Calculated properties

| crystal | method | result |
|---|---|---|
| PtO2(110) [Pnnm] covered by Sb(0001) [R-3m] | r²SCAN+rVV10 | minimum interfacial distance 2.01 Å; interface dipole potential -2.65 eV |
| P63/mmc MgMoN2(10-12) on F-43m InAs(100) | r²SCAN+rVV10 | minimum interfacial distance 1.83 Å |